Computed values

According to r2SCAN meta-GGA, AuNTi₃ (Pm-3m, No. 221) has a relative change in magnetic moment per unit volumetric strain, (dM/M)/(dV/V) of 0.68 and a B of 194 GPa.